| Formula | Method | Remark | Result |
|---|---|---|---|
| Al0.625Ga0.375N/AlN heterojunction (substrate: GaN(0001)) | HSE06 with spin–orbit coupling | this method failed a lab check: barrier for holes | ΔEv (first layer relative to the second layer) 0.152 eV |
| K0.5Ag0.5TaO3/BiAl0.5Sc0.5O3 heterojunction (substrate: K0.5Ag0.5TaO3(001)) | a dielectric-dependent hybrid with spin–orbit coupling | - | ΔEv (first layer relative to the second layer) -0.088 eV; computed energy gap of the first layer 3.584 eV; computed energy gap of the second layer 3.543 eV |
| PbSn0.25Ti0.75O3/PbTiO3 on PbTiO3(001) | a dielectric-dependent hybrid with spin–orbit coupling | - | ΔEv (first layer relative to the second layer) -0.162 eV; computed energy gap of the first layer 2.584 eV; computed energy gap of the second layer 2.467 eV |
| Sr0.5Pb0.5Zr0.5Sn0.5O3/SrZrO3 heterojunction (substrate: PrScO3(001)) | a dielectric-dependent hybrid with spin–orbit coupling | - | ΔEv (first layer relative to the second layer) 1.150 eV; computed energy gap of the first layer 4.330 eV; computed energy gap of the second layer 5.876 eV |
| AgTa0.25Nb0.75O3/KTaO3 heterojunction (substrate: AgTa0.25Nb0.75O3(001)) | a dielectric-dependent hybrid with spin–orbit coupling | - | ΔEv (first layer relative to the second layer) 0.856 eV; computed energy gap of the first layer 2.465 eV; computed energy gap of the second layer 3.830 eV |
| Al0.25Ga0.75N/In0.0625Ga0.9375N heterojunction (substrate: Al0.75Ga0.25N(0001)) | HSE06 with spin–orbit coupling | this method failed a lab check: barrier for holes | ΔEv (first layer relative to the second layer) -0.318 eV |
| AlN/Al0.375Ga0.625N heterojunction (substrate: AlN(0001)) | HSE06 with spin–orbit coupling | this method failed a lab check: barrier for holes | ΔEv (first layer relative to the second layer) -0.533 eV |
| In0.375Al0.3125Ga0.3125P/GaAs0.5625P0.4375 heterojunction (substrate: GaAs(001)) | HSE06 with spin–orbit coupling | - | ΔEv (first layer relative to the second layer) -0.516 eV; computed energy gap of the first layer 2.097 eV; computed energy gap of the second layer 1.672 eV |
| β-AlIn0.25Ga0.75O3/β-In0.25Ga1.75O3 on β-Ga2O3(010) | a dielectric-dependent hybrid with spin–orbit coupling | this method failed a lab check: barrier for holes | ΔEv (first layer relative to the second layer) -0.028 eV |
| BaHf0.75Ti0.25O3/LaAl0.5Y0.5O3 heterojunction (substrate: PrScO3(001)) | a dielectric-dependent hybrid with spin–orbit coupling | - | ΔEv (first layer relative to the second layer) -0.217 eV; computed energy gap of the first layer 4.53 eV; computed energy gap of the second layer 6.71 eV |
| InP0.875Sb0.125/Zn0.3125Mg0.6875Se heterojunction (substrate: InP(110)) | HSE06 with spin–orbit coupling | - | ΔEv (first layer relative to the second layer) 1.43 eV; computed energy gap of the first layer 0.959 eV; computed energy gap of the second layer 2.97 eV |
| Ba0.5Sr0.5HfO3/SrSnO3 on SrSnO3(001) | a dielectric-dependent hybrid with spin–orbit coupling | - | ΔEv (first layer relative to the second layer) 0.241 eV; computed energy gap of the first layer 5.987 eV; computed energy gap of the second layer 4.281 eV |
| Y0.5Bi0.5Sc0.75In0.25O3/LaAl0.5In0.5O3 heterojunction (substrate: Y0.5Bi0.5Sc0.75In0.25O3(001)) | a dielectric-dependent hybrid with spin–orbit coupling | - | ΔEv (first layer relative to the second layer) 0.823 eV; computed energy gap of the first layer 4.150 eV; computed energy gap of the second layer 6.142 eV |
| BaSn0.5Ge0.5O3/SrHf0.5Ti0.5O3 heterojunction (substrate: BaSn0.5Ge0.5O3(001)) | a dielectric-dependent hybrid with spin–orbit coupling | - | ΔEv (first layer relative to the second layer) -0.0286 eV; computed energy gap of the first layer 2.04 eV; computed energy gap of the second layer 4.65 eV |
| β-Al0.25Ga1.75O3/β-Al0.75In0.25GaO3 heterojunction (substrate: β-Al0.75In0.25GaO3(−201)) | a dielectric-dependent hybrid with spin–orbit coupling | this method failed a lab check: barrier for holes | ΔEv (first layer relative to the second layer) -0.087 eV |
| β-Al0.5Ga1.5O3/β-Al0.75In0.5Ga0.75O3 heterojunction (substrate: β-Ga2O3(010)) | a dielectric-dependent hybrid with spin–orbit coupling | this method failed a lab check: barrier for holes | ΔEv (first layer relative to the second layer) 0.025 eV |